{"compound": "Ca5Si2N6", "space_group": "#12", "method": "HSE06", "high-frequency dielectric constant ε∞": 4.46, "optical refractive index": 2.11, "linear birefringence": 0.068, "electronic zero-frequency reflectivity R(0)": 0.128, "electronic polarizability αe [Å³ per formula unit]": 23.5}
{"compound": "dolomite-type BaSn(BO3)2", "method": "r2SCANh", "high-frequency dielectric constant ε∞": 2.95, "minimum optical phonon frequency at q = 0 [cm^-1]": 96, "highest zone-centre phonon wavenumber with the longitudinal-optical (LO) correction [cm^-1]": 1404}